Simulation summary

crystal	symmetry	case	method	result
rhombohedral lanthanum phosphide (La₄P₃)	R-3m	-	r2SCAN+rVV10	energy above the convex hull 37 meV per atom; crystal binding energy relative to isolated atoms 5.47 eV per atom; DOS at the Fermi level 0.43 per eV per atom; band value of the electronic specific heat coefficient 7.00 mJ/(mol K²); ρ_calc 5.01 g cm⁻³
orthorhombic molybdenum boride (Mo₃B₄)	Immm	-	PBEsol+DMFT	Sommerfeld parameter γ 8.400 mJ/(mol K²)
cubic intermetallic MgTiPtZn	F-43m	-	PBEsol+DMFT	Sommerfeld parameter γ 6.984 mJ/(mol K²)
monoclinic C₂Hf₆N₃O	C2/m	-	r2SCAN	energy above the convex hull 63 meV per atom; crystal binding energy relative to isolated atoms 7.68 eV per atom; DOS at the Fermi level 0.21 per eV per atom; band value of the electronic specific heat coefficient 6.0 mJ/(mol K²); ρ_calc 13.34 g cm⁻³; E_form (SOC) -1.788 eV per atom
hexagonal strontium antimonide (Sr₅Sb₃)	P6₃/mcm	-	r2SCAN+rVV10	S_vib at 50 K 68.0 J/(mol K); S_vib at 100 K 167.2 J/(mol K); S_vib at 200 K 292.8 J/(mol K); S_vib at 298 K 370.4 J/(mol K); S_vib at 600 K 508.0 J/(mol K); S_vib at 1000 K 609.6 J/(mol K)
tetragonal intermetallic PdNi₄Cu₄	I4/mmm	(001)-oriented surface, 5.3 Å thick film	PBEsol+DMFT	Sommerfeld parameter γ 276.66 mJ/(mol K²)
hexagonal tantalum sulfide (TaS)	P-6m2	-	PET-OMAD-S (machine-learned potential)	entropy S at T = 298.15 K 58.46 J/(mol K)
Ir3Ni2Cu	P4mm	-	PBEsol+DMFT	Sommerfeld parameter γ 24.672 mJ/(mol K²)